r²SCAN predicts that Ba3MgGe2 (space group Ibam) (at 300 K) has a force from third-order IFCs as % of that from second-order IFCs at classical thermal displacements of 21, a percentage of the inverse lifetime of heat-carrying phonons due to four-phonon collisions of 8 and a percentage of κ_lat carried by phonon coherences of 10.
r²SCAN predicts that type-II clathrate Si (space group Fd-3m) (at 300 K) has a force from third-order IFCs as % of that from second-order IFCs at classical thermal displacements of 15, a percentage of the inverse lifetime of heat-carrying phonons due to four-phonon collisions of 5 and a percentage of κ_lat carried by phonon coherences of 1.
r2SCAN+U gives CuNiFe4O8 (space group C2/m) (at 300 K) a force from third-order IFCs as % of that from second-order IFCs at classical thermal displacements of 18, a percentage of the inverse lifetime of heat-carrying phonons due to four-phonon collisions of 4 and a percentage of κ_lat carried by phonon coherences of 2.
r2SCAN+U predicts that ilmenite-type MnO3Zn (at 300 K) has a force from third-order IFCs as % of that from second-order IFCs at classical thermal displacements of 14, a percentage of the inverse lifetime of heat-carrying phonons due to four-phonon collisions of 12 and a percentage of κ_lat carried by phonon coherences of 3.
r²SCAN predicts that Ge3Ta5 (space group I4/mcm) (at 600 K) has a force from third-order IFCs as % of that from second-order IFCs at classical thermal displacements of 17, a percentage of the inverse lifetime of heat-carrying phonons due to four-phonon collisions of 11 and a percentage of κ_lat carried by phonon coherences of 8.
r²SCAN predicts that MgZn3S4 (space group P-43m) (at 300 K) has a force from third-order IFCs as % of that from second-order IFCs at classical thermal displacements of 20, a percentage of the inverse lifetime of heat-carrying phonons due to four-phonon collisions of 12 and a percentage of κ_lat carried by phonon coherences of 1.
r²SCAN gives BaBiClO2 (space group Cmcm) (at 600 K) a force from third-order IFCs as % of that from second-order IFCs at classical thermal displacements of 24, a percentage of the inverse lifetime of heat-carrying phonons due to four-phonon collisions of 15 and a percentage of κ_lat carried by phonon coherences of 10.
r²SCAN gives IrNbSn (space group F-43m) (at 600 K) a force from third-order IFCs as % of that from second-order IFCs at classical thermal displacements of 17, a percentage of the inverse lifetime of heat-carrying phonons due to four-phonon collisions of 8 and a percentage of κ_lat carried by phonon coherences of 1.